Computed values

| Compound | Space group | Functional | Result |
|---|---|---|---|
| ZrNbMoS5 | P1 | r2SCAN+rVV10 | cell volume V 899.5 Å³; number of atoms in the cell 48 |
| cubic CoSb3 | Im-3 | DFT (r2SCAN) | cell volume V (Z = 8) 742.7 Å³ |
| orthorhombic Sc7Au2Te2 | Imm2 | DFT (r2SCAN) | cell volume V (22 atoms) 507.5 Å³ |
| orthorhombic HgCdSe2 | Pmc2_1 | DFT (r2SCAN) | cell volume V 233.8 Å³; number of formula units Z 2 |
| trigonal Al2BN2Sb | P3m1 | DFT-PBEsol | cell volume V 157.6 Å³; number of formula units Z 2 |
| hexagonal Sr3Mg3In2Ga | P-62m | SOGGA | cell volume V 257.0 Å³; number of atoms in the cell 9 |
| orthorhombic V2O5 | C222_1 | DFT (r2SCAN) | cell volume V (28 atoms) 277.5 Å³ |
| rhombohedral CsLaS2 | R-3m | PET-OMat-S (machine-learned potential) | cell volume V (hexagonal axes) 397.0 Å³; number of formula units Z 3 |